r²SCAN with HSE06 band edges run on Si (001) with a CaSi overlayer, with Ir segregation (remark: this method failed its lab check) finished: Ec − EF at the interface = 0.66 eV, EF − Ev at the interface = 0.45 eV
r²SCAN with HSE06 band edges run on Ge (111) with a CoAl overlayer (remark: this method failed its lab check) finished: Ec − EF at the interface = 0.30 eV, EF − Ev at the interface = 0.35 eV
r²SCAN+rVV10 with HSE06 band edges run on In (101)/SrO (001) (rock salt structure) finished: Ec − EF at the interface = 1.87 eV
r²SCAN+rVV10 with HSE06 band edges run on B2 PrMg (100)/tetragonal Cu₂ZnGeSe₄ (001) (remark: this method failed a lab check: a barrier's change between two metals on one substrate; 4f levels left out) finished: Ec − EF at the interface = 0.44 eV, EF − Ev at the interface = 0.35 eV
r²SCAN with hybrid band edges run on amorphous Y0.8Al0.2O1.5 on 4H-SiC (remark: a learned potential made the glass; this method failed a lab check: barrier for electrons) finished: conduction-band offset (Y₀.₈Al₀.₂O₁.₅ minus 4H-SiC) = 0.211 eV
r²SCAN+rVV10 with HSE06 band edges run on Pmmn Cu3Sn(100) on I41/amd TiO2(101) (remark: this method failed a lab check: a barrier's change between two metals on one substrate) finished: Ec − EF at the interface = 0.206 eV, EF − Ev at the interface = 3.39 eV
r²SCAN with hybrid band edges run on a-B₀.₅Si₀.₅O₀.₃₉N₀.₉₁ on GaN (remark: a learned potential made the glass; this method failed a lab check: barrier for electrons) finished: conduction-band offset (B₀.₅Si₀.₅O₀.₃₉N₀.₉₁ minus GaN) = 3.279 eV
r²SCAN+rVV10 with HSE06 band edges run on Ga (010)/Sc₂Si₂O₇ (110) (thortveitite structure) finished: Ec − EF at the interface = 1.97 eV
r²SCAN+rVV10 with HSE06 band edges run on rock-salt HoAs (100)/rock-salt MgO (100), lattice match 2 (remark: this method failed a lab check: a barrier's change between two metals on one substrate; 4f levels left out) finished: Ec − EF at the interface = 3.54 eV, EF − Ev at the interface = 3.15 eV
r²SCAN+rVV10 with HSE06 band edges run on 1L-WSe₂ supported on Sn (101) (remark: this method failed a lab check: a barrier's change between two contacts, against spectra) finished: Ec − EF at the interface = 0.94 eV, EF − Ev at the interface = 0.809 eV
r²SCAN+rVV10 with HSE06 band edges run on L10 NbIr (110)/trigonal CaCd₂Sb₂ (0001) (remark: this method failed a lab check: a barrier's change between two metals on one substrate) finished: Ec − EF at the interface = 0.35 eV, EF − Ev at the interface = 0.23 eV
r²SCAN+rVV10 with HSE06 band edges run on tetragonal Hf₃Ge₂ (111)/half-Heusler YPtSb (110) (remark: this method failed a lab check: a barrier's change between two metals on one substrate) finished: Ec − EF at the interface = 0.684 eV, EF − Ev at the interface = -0.0413 eV